Compound, Symmetry, Functional, Result
cubic Zn2AgZr, #216, MS2, unit cell volume 265.2 Å³; number of formula units Z 4
monoclinic W2ZnCdO8, #3, DFT-PBEsol, unit-cell volume 141.4 Å³; number of formula units Z 1; volume per atom 11.79 Å³
Hf3S2Se3Te, P3m1, r²SCAN+D3(BJ), unit-cell volume 224.6 Å³; number of atoms in the cell 9
NbMoGa10, R-3, SevenNet-0 (machine-learned potential), "unit cell volume (hexagonal axes, Z = 3) 593.9 Å³"
Mg2HfSnO6, I4/m, DFT-PBE, unit cell volume (Z = 2) 246.1 Å³
tetragonal Al2BaTe4, #97, r²SCAN+rVV10, unit-cell volume 493.1 Å³; number of formula units Z 2
Ta3MoAs4, C2, DFT-PBEsol, volume of the unit cell (Z = 2) 267.5 Å³; volume per atom 16.72 Å³
orthorhombic CrB, #62, DFT (LDA), unit cell volume (8 atoms) 63.73 Å³; volume per atom 7.966 Å³
cubic TlNb3, #223, PET-OMAD-S (machine-learned potential), unit cell volume 147.2 Å³; number of atoms in the cell 8; volume per atom 18.40 Å³
triclinic Mo11Hf3Y68La2O144, #1, DFT-r2SCAN, cell volume 3085 Å³; number of atoms in the cell 228
monoclinic Be4ZnSe5, #4, r²SCAN+rVV10, unit cell volume 721.2 Å³; number of atoms in the cell 40
monoclinic Cu5In3O4, #3, DFT-PBE, unit cell volume (12 atoms) 208.0 Å³; volume per atom 17.33 Å³
RuTiCN, P63mc, DFT-r2SCAN, volume of the conventional unit cell (8 atoms) 85.30 Å³
monoclinic TaSc2CuN4, #8, DFT-r2SCAN, cell volume V 183.8 Å³; number of formula units Z 2
monoclinic Mg2HgBe3Te6, #8, DFT-HSE06, cell volume (24 atoms) 671.3 Å³
cubic CuLi2Sb, #216, DFT-r2SCAN, volume of the unit cell (16 atoms) 250.7 Å³; volume per atom 15.67 Å³